Computed values

HSE06 hybrid DFT predicts that Ce2RhN3 (Immm) has a theoretical band gap of 0.00 eV.
r2SCAN with spin–orbit coupling predicts that ZrVPd6 (P4/mmm) has a spin magnetisation of 0.16 T.
r2SCAN+rVV10 gives K3Pu3SnSe8 (R-3m) a theoretical band gap of 0.00 eV.
HSE06 hybrid DFT predicts that CaTeSe2 (P4/mmm) has a theoretical band gap of 0.00 eV.